{"compound": "Cu4InGaAl2S8", "space_group": "Amm2", "method": "PET-OMat-S+D3(BJ) (machine-learned potential)", "formation energy [eV/atom]": -0.73}